crystal; space group; method; heat of formation [eV atom⁻¹]
PtPd2Fe; P4/mmm; DFT-r2SCAN; -0.21
Li3GdSb2; P-3m1; PET-OMat-S (machine-learned potential); -0.84